Simulation summary

Calculations on BaPd₂InAl in P4/nmm with r2SCAN yield a resistivity times mean free path along worst axis of 35.4 ×10⁻¹⁶ Ω m².

With r2SCAN, we obtain for Y3Mg3PtGe2 in P-62m an electrons per atom (filled shells, Y 4d) of 2.2, a band centre from the Fermi level (filled shells, Y 4d) of -2.05 eV, an electrons per atom (filled shells, Pt 5d) of 9.2, a band centre from the Fermi level (filled shells, Pt 5d) of -3.31 eV, an electrons per atom (filled shells, Ge 4s) of 1.4 and a band centre from the Fermi level (filled shells, Ge 4s) of -8.55 eV.

With r²SCAN+rVV10, we obtain for an interstitial phosphorus atom (Pᵢ) in Hg₃CdTe₄ in P4̄3m (remark: with the framework broken) a binding energy of one added P atom of -2.22 eV.

Calculations on Na₂CrH₂F₈ in C2/m with r²SCAN+SOC yield an orbital moments (spins along b, Cr) of -0.045 μB.

With r2SCAN, we obtain for Fe₃Ni in P2/m a site moments (Ni) of 0.95 μB.

With r²SCAN+rVV10, we obtain for CeAg₂HgCl₈ in P2/m an electrons per atom (filled shells, Ag 4d) of 9.9, a band centre from the valence band top (filled shells, Ag 4d) of -1.76 eV, an electrons per atom (filled shells, Ce 5d) of 1.9, an electrons per atom (filled shells, Ce 4f) of 1.0, a band centre from the valence band top (filled shells, Ce 4f) of -1.45 eV and an electrons per atom (filled shells, Hg 5d) of 9.9.

With r²SCAN+U, we obtain for Cu₃InO₆ in Cmmm a shear modulus of 74 GPa and a Young's modulus of 197 GPa.

With r²SCAN+rVV10, we obtain for In₃AsSe₃ in Pmn2₁ a shear modulus of 15.3 GPa, a Young's modulus of 39.6 GPa, a Poisson ratio of 0.29, a density of 5.34 g/cm³, a hydrostatic bulk modulus of 31.6 GPa and a universal anisotropy index of 2.2.